SrSn₄Ta₄O₁₅ (P3̄m1) was studied in DFT-r2SCAN, where its net moment per formula unit equals 0.00 μB.